- Pb2SSe (space group P-4m2): HSE06 cell volume 304.8 Å³, number of formula units Z 2
- BaCaBiSbO6 (space group R3): mBEEF cell volume (hexagonal axes, Z = 3) 452.4 Å³, volume per atom 15.08 Å³
- Hf4ZrNbN6 (space group #156): PBE cell volume 139.2 Å³, number of atoms in the cell 12
- La3Bi2SbTe2 (space group #139): r2SCAN cell volume 545.9 Å³, number of formula units Z 2
- FeCo3Pd3 (space group #44): EAM (force field) cell volume (14 atoms) 181.3 Å³
- CaLaGa4 (space group #44): HSE06 cell volume (Z = 2) 268.3 Å³, volume per atom 22.36 Å³
- CuPt-ordered In2AsP: r2SCAN+rVV10 cell volume (hexagonal axes) 321.2 Å³, number of atoms in the cell 12, volume per atom 26.77 Å³
- WTiC2 (space group #174): PET-OMat-S (machine-learned potential) cell volume 135.3 Å³, number of atoms in the cell 12, volume per atom 11.28 Å³
- Co2PtNi4 (space group Imm2): r2SCAN cell volume 159.9 Å³, number of formula units Z 2, volume per atom 11.42 Å³
- BaPbSn2O6 (space group Pmm2): r2SCAN cell volume (Z = 1) 139.7 Å³
- CuSnOF7 (space group P21/c): r2SCAN+rVV10 cell volume 508.4 Å³, number of atoms in the cell 40, volume per atom 12.71 Å³
- NbCr2Si6 (space group #21): MACE-MPA-0 (machine-learned potential) cell volume 233.1 Å³, number of formula units Z 2
- MgAl2H8 (space group P1): r2SCAN+rVV10 cell volume 107.6 Å³, number of formula units Z 1
- CaAl(HPO4)(PO4)·2H2O (space group #4): r2SCAN+rVV10 cell volume (Z = 2) 409.6 Å³
- Ga2BN3 (space group #44): LDA cell volume 112.0 Å³, number of atoms in the cell 12
- Ca2AgSi3 (space group #70): r2SCAN cell volume 2061 Å³, number of atoms in the cell 96